When rhombohedral Pb₄Sb₂Te₂S₅ (No. 166) (scheme: MBD-FI, parts: layers) is calculated with HSE06+TS (on r²SCAN+rVV10's structures), the exfoliation energy per unit area (HSE06+TS-vdW) is 16.7 meV/Å².